{"formula": "LaPdGe", "sg": "P6_3/mmc", "xc": "r²SCAN", "formation energy [eV per atom]": -1.00}